Q: What does r2SCAN+D3(BJ) give for CdHgZn2S4 (space group I-4)?
A: The mean electron effective mass is 0.15 electron masses.

Q: What does r2SCAN+rVV10 give for C3H6BiI2NS2 (space group C2/c)?
A: The mean electron effective mass is 2.20 electron masses.

Task: estimate the r2SCAN result for K2ThTeO6 (space group Fm-3m).
Answer: mean electron effective mass 0.67 electron masses

Q: What does r2SCAN give for Ac3O4At (space group P4/mmm)?
A: The mean electron effective mass is 0.29 electron masses.

Q: What does r2SCAN-L give for RbTlBa2Br6 (space group R3)?
A: The mean electron effective mass is 1.23 electron masses.

Task: estimate the r2SCAN result for InB2N3 (space group P63/m).
Answer: mean electron effective mass 0.31 electron masses

Task: estimate the r2SCAN+U result for BaMn8O16 (space group P2/c).
Answer: mean electron effective mass 4.90 electron masses

Task: estimate the r2SCAN result for BaAgB3S6 (space group Cc).
Answer: mean electron effective mass 2.60 electron masses

Q: What does r2SCAN give for Bi2InNbO7 (space group Imma)?
A: The mean electron effective mass is 0.66 electron masses.

Task: estimate the MS-B86bl result for Zn3Se2Te (space group P3m1).
Answer: mean electron effective mass 0.10 electron masses

Q: What does r2SCAN give for KThF5 (space group C2/c)?
A: The mean electron effective mass is 19.00 electron masses.

Task: estimate the HSE06 result for Sr2MoO5 (space group I4mm) (using the Ba2MoO5 cell parameters) (remark: doubtful).
Answer: mean electron effective mass 4.84 electron masses

Task: estimate the r2SCAN result for Li4Sr4As3P (space group Pm).
Answer: mean electron effective mass 0.48 electron masses

Q: What does TM give for antimony trioxide (Sb2O3) (space group P63mc)?
A: The mean electron effective mass is 0.39 electron masses.

Task: estimate the AM05 result for RbTaP2O8 (space group C2/m) (+1.5% uniaxial strain along [001]) (remark: doubtful).
Answer: mean electron effective mass 1.08 electron masses

Q: What does r2SCAN give for Sr2YFeO6 (space group Fm-3m) (remark: not the ground state)?
A: The mean electron effective mass is 1.00 electron masses.

Task: estimate the r2SCAN result for ZnSnGeO5 (space group C2/c).
Answer: mean electron effective mass 0.28 electron masses

Q: What does r2SCAN+rVV10 give for LiYCdCl6 (space group P-31c)?
A: The mean electron effective mass is 0.96 electron masses.

Q: What does r2SCAN give for Cs3KS2 (space group P-4m2)?
A: The mean electron effective mass is 0.37 electron masses.

Q: What does r2SCAN give for NiInPaS3 (space group Cmcm)?
A: The mean electron effective mass is 7.40 electron masses.

Q: What does r2SCAN+U give for Sr3LaTi2O8 (space group P1)?
A: The mean electron effective mass is 2.10 electron masses.

Task: estimate the r2SCAN result for half-Heusler TaCoSn.
Answer: mean electron effective mass 1.30 electron masses

Task: estimate the r2SCAN+U result for V3O2(BO3) (space group P21212).
Answer: mean electron effective mass 3.60 electron masses

Q: What does r2SCAN give for LiPdGaO4 (space group Imma)?
A: The mean electron effective mass is 0.80 electron masses.